DFT results

| crystal | symmetry | system | method | electron work function [eV] |
|---|---|---|---|---|
| RuTa2(110) | P4/mmm | slab thickness = 9.0 Å | DFT-PBEsol | 4.60 |
| La3Pd2Sn4(010) | C2/m | slab thickness = 4.7 Å | r²SCAN+SOC | 3.09 |